First-principles data

1. Cd<sub>2</sub>ZnSe<sub>3</sub> (No. 156): Stillinger-Weber (force field) mean atomic volume 26 Å³/atom
2. CaScNi4 (F-43m): r²SCAN imaginary dielectric function ε<sub>2</sub> (interband only) at 3 eV 13, imaginary dielectric function ε<sub>2</sub> (interband only) at 5 eV 7.2
3. NaTlMnCl<sub>4</sub> (No. 11): HSE06 magnitude of the largest Mn magnetic moment within atomic spheres 4.30 Bohr magnetons
4. Pna21 ZnGeN2(100) on P-3m1 Hf2N2S(0001): r2SCAN+rVV10 work of separation W<sub>sep</sub> 1.79 J m⁻², shortest nearest-neighbor distance across the interface 1.93 Å, potential step due to the interface dipole -0.0280 eV